{"compound": "Li₂CuBr₄", "space_group": "C2/m", "method": "r²SCAN+U", "cell volume V (14 atoms) [Å³]": 323.7}
{"compound": "ZnGe₄P₂", "space_group": "I4₁/amd", "method": "r²SCAN+rVV10", "cell volume V [Å³]": 587.7, "number of formula units Z": 4, "volume per atom [Å³]": 20.99}
{"compound": "TiSnS₂", "space_group": "P-3m1", "method": "r²SCAN+rVV10", "cell volume V (8 atoms) [Å³]": 167.9}
{"compound": "UNiCu₄", "space_group": "F-43m", "method": "GGA-PBEsol", "cell volume V (24 atoms) [Å³]": 319.7}
{"compound": "Al₂Ga₃P₅", "space_group": "Imm2", "method": "HSE", "cell volume V (20 atoms) [Å³]": 409.1}
{"compound": "Ni3In2Ag", "space_group": "P6/mmm", "method": "AM05", "cell volume V (Z = 1) [Å³]": 98.32, "volume per atom [Å³]": 16.39}
{"compound": "MgCd₂Hg₂Te₅", "space_group": "R3m", "method": "r²SCAN", "cell volume V (hexagonal axes) [Å³]": 1052, "number of formula units Z": 3}
{"compound": "UNiIr₂", "space_group": "P4/mmm", "method": "r²SCAN", "cell volume V (Z = 1) [Å³]": 62.40}
{"compound": "HfRu", "space_group": "R-3m", "method": "r²SCAN", "cell volume V (hexagonal axes) [Å³]": 100.6, "number of atoms in the cell": 6, "volume per atom [Å³]": 16.76}
{"compound": "La₃Cu₄Ga₄", "space_group": "Immm", "method": "r²SCAN", "cell volume V [Å³]": 455.8, "number of formula units Z": 2}
{"compound": "AcAuSn", "space_group": "P6₃mc", "method": "r²SCAN+rVV10", "cell volume V [Å³]": 171.1, "number of formula units Z": 2}
{"compound": "rutile SnO₂", "method": "revPBE+D3(BJ)", "cell volume V [Å³]": 76.51, "number of atoms in the cell": 6}